Simulation summary

We ran PBEsol+DMFT at 600 K with a fixed double counting, paramagnetic on the Ni-Ga compound Ni3Ga (Pm-3m) and found that its DMFT gap in the paramagnetic phase is 0.0 eV, its correlation-induced mass enhancement calculated with DMFT is 1.7, its γ_DMFT per f.u. is 22.6 mJ/(mol K²), its largest DMFT instantaneous local moment m_inst along the spin quantisation axis is 1.01 Bohr magnetons and its largest long-time local moment (z component, paramagnetic DMFT) is 0.2 Bohr magnetons. In experiments on it, the band gap is 0 eV (Cu3Au type, a metal, no gap) and the Sommerfeld coefficient is 24 mJ/(mol K²) (Cu3Au type).